First-principles data

1. SrCa3Hf4Sb8 (R-3m, no. 166), P = 4 GPa: r²SCAN change in cell volume -5.853 %
2. SrCaO2 (P4/mmm, no. 123), P = 8 GPa: r²SCAN change in cell volume -6.447 %
3. Cs2PbCl2At2 (I4/mmm, no. 139), P = 3 GPa: r²SCAN change in cell volume -13.29 %
4. Bi3Se4 (R-3m, no. 166), P = 1.5 GPa: r2SCAN+D3(BJ) change in cell volume -3.925 %
5. Al2B3N5 (I-4m2, no. 119), P = 4 GPa: r²SCAN change in cell volume -1.313 %
6. C4Cl3CoO4Ge (R3), at 0.5 GPa: r2SCAN+D3(BJ) change in cell volume -4.356 %
7. Se (R-3m), at 4 GPa: r2SCAN+D3(BJ) change in cell volume -10.62 %